{"compound": "Ag3AsSe4", "space_group": "P-43m", "method": "SevenNet-l3i5 (machine-learned potential)", "cell volume V (Z = 1) [Å³]": 217.1, "volume per atom [Å³]": 27.13}
{"compound": "WIr4Ag3", "space_group": "I4/mmm", "method": "HSE06", "cell volume V [Å³]": 245.1, "number of formula units Z": 2}
{"compound": "MgSnN2", "space_group": "P3m1", "method": "PBE", "cell volume V [Å³]": 57.77, "number of formula units Z": 1}
{"compound": "MgSiN2", "space_group": "Pna21", "method": "r2SCAN", "cell volume V [Å³]": 341.4, "number of formula units Z": 8, "volume per atom [Å³]": 10.67}
{"compound": "La2S2Te", "space_group": "Immm", "method": "PBEsol", "cell volume V [Å³]": 347.7, "number of atoms in the cell": 10}
{"compound": "Ga2Al3N5", "space_group": "R3m", "method": "PET-OMat-S+D3(BJ) (machine-learned potential)", "cell volume V (hexagonal axes) [Å³]": 325.7, "number of formula units Z": 3, "volume per atom [Å³]": 10.86}
{"compound": "SrMgAl4", "space_group": "P6/mmm", "method": "PBEsol", "cell volume V (6 atoms) [Å³]": 131.5}
{"compound": "Gd2S3-type Sc2O3", "method": "HSE06", "cell volume V (Z = 4) [Å³]": 207.4, "volume per atom [Å³]": 10.37}
{"compound": "AuAg2Zn", "space_group": "P4/mmm", "method": "PBEsol", "cell volume V [Å³]": 64.14, "number of atoms in the cell": 4}
{"compound": "K2NiVS4", "space_group": "Fddd", "method": "r2SCAN", "cell volume V (Z = 8) [Å³]": 1576}
{"compound": "NiAu4Ag", "space_group": "P4/mmm", "method": "EAM (force field)", "cell volume V [Å³]": 95.75, "number of atoms in the cell": 6}
{"compound": "Zr2SnC MAX phase", "method": "r2SCANh", "cell volume V (8 atoms) [Å³]": 143.7, "volume per atom [Å³]": 17.96}